First-principles data

## MnRuO<sub>4</sub> [I4<sub>1</sub>md]
r2SCAN results
shortest Mn–O bond length: 1.89 Å
shortest Ru–O bond length: 1.93 Å

## BN, Co migration by the interstitial mechanism, zinc-blende, charge 0, unpaired electrons: 1
RPA+ on r²SCAN's orbitals results
remark: this method missed its lab check
3D migration barrier: 0.83 eV

## Li<sub>3</sub>CuCl<sub>6</sub> [Cmc2<sub>1</sub>]
r2SCAN results
number of electrons in occupied 3d states per Cu atom: 9.2
band center ε_3d − E<sub>VBM</sub> of occupied Cu states: -3.30 eV
number of electrons in occupied 3p states per Cl atom: 5.6
band center ε_3p − E<sub>VBM</sub> of occupied Cl states: -1.80 eV

## C<sub>15</sub>H<sub>8</sub>Br<sub>2</sub>N<sub>2</sub> [P-1]
r²SCAN+rVV10 results
K/μ: 2.91
compressional wave velocity: 2.71 km s⁻¹
transverse sound velocity: 1.32 km s⁻¹
v<sub>m</sub>: 1.48 km s⁻¹
Debye temperature θ<sub>D</sub>: 192 K
minimum phonon thermal conductivity: 0.57 W/mK

## Ta<sub>4</sub>SiC<sub>2</sub> [Cmcm], (130) face
r2SCAN results
specific surface energy: 1.9 J/m²

## YCu [Pm-3m]
PET-OMat (a learned potential that was trained on PBE), at its own relaxed structure and not DFT's results
mean atomic volume: 21 Å^3/atom

## K2Li4Ac2BiSb3 [Cm], on the lattice of Rb2Li4Ac2BiSb3
HSE06 results
⟨d<sub>NN</sub>⟩: 3.060 Å
K-site bond length averaged over the 12 nearest neighbours: 3.814 Å

## IrPtZn2 [P4/mmm]
r2SCAN results
real part of the dielectric constant at a wavelength of 633 nm: -1.8
imaginary part of the dielectric constant at a wavelength of 633 nm: 20

## MoAu<sub>5</sub> [Amm2]
r2SCAN results
net magnetization: 0.2 μB/atom

## Zn<sub>2</sub>ZrGeN<sub>4</sub> [Pc]
r2SCAN results
formation energy from the elements: -0.7 eV/atom

## Ca<sub>3</sub>YAg<sub>4</sub> [P4/mmm]
r2SCAN results
C11: 64.1 GPa
C12: 38.4 GPa
C13: 34.4 GPa
C33: 65.2 GPa
C44: 18.9 GPa
C66: 22.8 GPa

## β-K<sub>2</sub>SO<sub>4</sub>(001) covered by tetragonal TiAlN<sub>2</sub>(001) [rock salt (100)]
r²SCAN+rVV10 with HSE06 band edges results
remark: this method failed a lab check: a barrier's change between two metals on one substrate
electron barrier height: 1.35 eV
hole barrier height: 6.24 eV

## ZrGeO<sub>4</sub> (zirconium orthogermanate) [C2/c], Hf replacing Zr, 1 out of 4
r2SCAN results
unit-cell parameter a: 6.886 Å
cell parameter along the b axis: 10.56 Å
lattice parameter c: 4.870 Å
average distance from the dopant site to its 8 nearest neighbors: 2.189 Å
ΔV<sub>atom</sub>/V<sub>atom</sub>: -0.595 %

## YIrSi<sub>3</sub> [I4mm]
rev-vdW-DF2 results
remark: without LO-TO splitting
top zone-centre optical mode: 416 cm^-1

## hexagonal indium zinc sulfide [P6<sub>3</sub>mc]
r²SCAN and r²SCAN+rVV10 results
highest LO frequency of the IR-active modes: 384 cm^-1

## C<sub>13</sub>H<sub>11</sub>FeNO [P-1]
r²SCAN+rVV10 results
number of electrons in occupied 2p states per N atom: 3.5
band center ε_2p − E<sub>VBM</sub> of occupied N states: -3.71 eV
number of electrons in occupied 1s states per H atom: 0.7
band center ε_1s − E<sub>VBM</sub> of occupied H states: -6.44 eV
number of electrons in occupied 3d states per Fe atom: 6.7
band center ε_3d − E<sub>VBM</sub> of occupied Fe states: -0.57 eV

## MgPtF<sub>6</sub> [R-3]
r2SCAN results
number of electrons in occupied 5d states per Pt atom: 7.3
band center ε_5d − E<sub>VBM</sub> of occupied Pt states: -3.17 eV
number of electrons in occupied 2p states per F atom: 5.6
band center ε_2p − E<sub>VBM</sub> of occupied F states: -3.54 eV

## Ti<sub>3</sub>Co<sub>2</sub>Au<sub>3</sub> [P-62m]
r2SCAN results
remark: metallic, and in good metals electrons carry most of the heat
K/μ: 2.14
compressional wave velocity: 4.66 km s⁻¹
transverse sound velocity: 2.50 km s⁻¹
v<sub>m</sub>: 2.79 km s⁻¹
Debye temperature θ<sub>D</sub>: 336 K
minimum phonon thermal conductivity: 0.88 W/mK

## CaRhIrSn<sub>2</sub> [P4/nmm]
r2SCAN results
formation energy from the elements: -0.6 eV/atom

## MnIr<sub>2</sub> [Pnma]
r2SCAN results
C44: 88.2 GPa
C55: 147 GPa
C66: 113 GPa

## langbeinite-type Ba<sub>2</sub>Zr<sub>2</sub>Si<sub>3</sub>O<sub>12</sub>
r2SCAN results
calculated density: 4.42 g cm⁻³

## VP<sub>3</sub>O<sub>9</sub> (vanadium(III) metaphosphate) [P2<sub>1</sub>2<sub>1</sub>2<sub>1</sub>]
r²SCAN+U results
net magnetization: 0.2 μB/atom

## Y<sub>2</sub>Au<sub>3</sub>Al<sub>5</sub> [Ibam]
r2SCAN results
mean ε2 over 800–2500 nm (interband only, no Drude term): 36

## LaPt<sub>2</sub>Al<sub>3</sub> [C2/m]
r2SCAN results
bare plasma frequency ω<sub>pl</sub>: 3.70 eV
Fermi velocity v<sub>F</sub> (rms): 4.75 ×10⁵ m/s
figure of merit ρ<sub>0λ</sub>: 18.2 ×10⁻¹⁶ Ω m²
lowest plasma frequency ω<sub>p</sub>: 2.81 eV
maximum Drude plasma frequency: 4.99 eV
ρ × λ (best axis): 10.7 ×10⁻¹⁶ Ω m²

## CuRhAsO<sub>6</sub> [P-31c], temp. 300 K
r2SCAN results
ω at 50% κ<sub>ph</sub> accumulation (100 nm grains): 100 cm^-1
ω at 90% κ<sub>ph</sub> accumulation (100 nm grains): 260 cm^-1

## ordered W<sub>0.5</sub>Mo<sub>0.5</sub>S<sub>2</sub> [Amm2], vacancy on the Mo sublattice
r²SCAN+rVV10 with HSE06 band edges results
remark: further charges may be stable
ZPL energy for hole capture by the -2 charge state: 0.87 eV
lattice reorganization energy λ (h⁺ capture, initial q = -2): 0.05 eV
emission maximum assuming radiative hole capture by a center of charge -2: 0.82 eV
luminescence band width at 300 K for capture of a hole by the defect with charge -2: 0.12 eV

## ScMgRh<sub>4</sub>In<sub>2</sub> [P4/mmm]
r2SCAN results
unscreened free-electron (Drude) plasma energy: 3.81 eV
position of the lowest plasmon resonance: 13.50 eV
negative of the ratio of the real to the imaginary part of the permittivity at 633 nm: 0.06
solar absorptivity of the opaque material: 45 %
luminous transmittance T<sub>lum</sub> for a 10 nm thin film: 27 %
hyperbolic bandwidth: 0.00 eV

## cubic ruthenium aluminide (110)/chalcopyrite-type CuPN<sub>2</sub>(110) stack
r²SCAN+rVV10 results
remark: this method failed a lab check: work of separation
W<sub>sep</sub>: 2.81 J/m²

## scheelite yttrium orthoniobate, vacancy on the O sublattice
r²SCAN with HSE06 band edges results
remark: further charges may be stable
luminescence band width at 300 K for capture of a hole by the defect with charge +1: 0.68 eV

## TaZrSe<sub>2</sub> [P6<sub>3</sub>/mmc]
BEEF-vdW results
DOS within ~0.2 eV of E<sub>F</sub>: 1.038 states/eV per atom

## NbTiMn<sub>4</sub> [F-43m]
mBEEF results
remark: doubtful
mean atomic volume: 13 Å^3/atom

## SrAu<sub>2</sub>Ga [R-3m]
r2SCAN results
mean atomic volume: 24 Å^3/atom